DFT results

trirutile Ta2VO6, (001) face, terminated by half a layer of VO2 over TaO2 / r2SCAN+U / change in distance of the outermost V atoms from the slab midplane on relaxation: 0.12 Å / change in distance of the outermost O atoms from the slab midplane on relaxation: 0.09 Å
L21 AgAuZn2, (110) face, terminated by AgAuZn2 over AgAuZn2 / r2SCAN / change in distance of the outermost Ag atoms from the slab midplane on relaxation: 0.12 Å / change in distance of the outermost Au atoms from the slab midplane on relaxation: -0.08 Å / change in distance of the outermost Zn atoms from the slab midplane on relaxation: 0.05 Å
KZnSb (P63/mmc, #194), (10-10) face, terminated by Zn (out of ZnSb) over Sb (out of ZnSb) and 2 K / r2SCAN+rVV10 / change in distance of the outermost Zn atoms from the slab midplane on relaxation: -0.33 Å
HoRh2Si2 (I4/mmm, #139), (101) face, terminated by half a layer of Ho over Rh / r2SCAN / change in distance of the outermost Ho atoms from the slab midplane on relaxation: -0.28 Å